1. Ca2ZnRhO6 (P21/c): r2SCAN average spin moment per Rh atom including induced moments 3 μB
2. CaFe2I8 (C2/m): r2SCAN+U+rVV10 average spin moment per Fe atom including induced moments 5 μB
3. kröhnkite-type Na2Mn(SO4)2·2H2O: r2SCAN+U average spin moment per Mn atom including induced moments 5 μB
4. Li4MnPtO6 (C2): r2SCAN+U average spin moment per Mn atom including induced moments 3 μB
5. KZnCrF6 (P-31c): r2SCAN+U average spin moment per Cr atom including induced moments 3 μB
6. Ba2FeO4 (P2_1/c): r2SCAN+U average spin moment per Fe atom including induced moments 4 μB
7. CoCl2·2H2O (C2/m): r2SCAN+U+rVV10 average spin moment per Co atom including induced moments 3 μB
8. Mg3MnSe4 (P-43m): r2SCAN+rVV10 average spin moment per Mn atom including induced moments 5 μB
9. melilite-type Ba2CuGe2O7: r2SCAN average spin moment per Cu atom including induced moments 1 μB